Calculations on HfSnS3 (Cmc21, No. 36) with HSE06, on the structure from r2SCAN+rVV10, of the electrons alone, at long wavelengths yield a birefringence Δn calculated with HSE06 of 0.217 and an index of refraction calculated with HSE06 of 2.955.